DFT-r2SCAN run on LiCuMgSiO4 (Pc) finished: self-trapping energy of the hole polaron = 0.71 eV, STH level depth = 1.60 eV
r2SCAN+rVV10 run on Mg2CdTe3 (Cc) (remark: no self-trapped carrier was found) finished: self-trapping energy of the hole polaron = 0.00 eV
DFT-r2SCAN run on Tm2Be2O5 (No. 2) finished: self-trapping energy of the hole polaron = 1.11 eV, STH level depth = 2.60 eV